Simulation summary

compound, symmetry, theory, remark, maximum zone-center phonon frequency (no LO-TO splitting) [cm⁻¹]
Fe4CuPd2Ni, P4/mmm, MACE-MPA-0 (machine-learned potential), without LO-TO splitting, 229